Within DFT (r2SCAN), γ-CuBr in F-43m is found to have an isochoric specific heat capacity (298 K) of 0.338 J/g·K.

Within hybrid DFT (HSE06), rhombohedral Al₃Ga₄P₆As in R3m (on the lattice of In4Al3P6As) is found to have a computed energy gap of 1.68 eV.

monoclinic NiZrSi in C2/m was studied in DFT-PBEsol, where its lowest optical-branch frequency at the BZ center (negative for an imaginary mode) equals 112.1 1/cm.

Within r²SCAN with HSE06 band edges, the N_Si defect in monoclinic SnPt₂Ti₂Si in Pm (site 1a at 0.25 0 0.24) (remark: further charges may be stable) is found to have a number of unpaired electrons in the +1 charge state of 0.00 and a number of unpaired electrons in the -2 charge state of 1.

Within DFT (r2SCAN), D022 HfAl3 in I4/mmm (remark: metallic, and in good metals electrons carry most of the heat) is found to have a Wiedemann–Franz estimate of κe at T = 300 K of 77 W/(m K), a K/μ of 1.22, a longitudinal elastic wave velocity (vl) of 6.15 km/s, a transverse sound velocity of 3.85 km/s, an average elastic wave velocity vm of 4.24 km/s, a TD of 491 K and an amorphous limit of the lattice thermal conductivity of 1.2 W/(m K).

Within r²SCAN with HSE06 band edges, In vacancy in InGa3N4 in P3m1 (in equilibrium with the phases into which the crystal would decompose) (remark: further charges may be stable) is found to have a formation energy E_f of the defect with charge +3 for a Fermi level at the top of the valence band of 2.44 eV, a formation energy E_f of the defect with charge +2 for a Fermi level at the top of the valence band of 2.06 eV, a formation energy E_f of the defect with charge +1 for a Fermi level at the top of the valence band of 2.54 eV, a formation energy E_f of the defect with charge 0 for a Fermi level at the top of the valence band of 3.98 eV, a formation energy E_f of the defect with charge -1 for a Fermi level at the top of the valence band of 6.15 eV and a formation energy E_f of the defect with charge -2 for a Fermi level at the top of the valence band of 8.05 eV.

cubic CrCs₂F₆ in Fm-3m was studied in r²SCAN+U, where its magnetic moment equals 0.22 μB/atom.

tetragonal Zn₃Au₂Pt in P4/mmm was studied in DFT (LDA) (remark: without LO-TO splitting), where its highest-frequency Γ mode without LO–TO splitting equals 209 1/cm.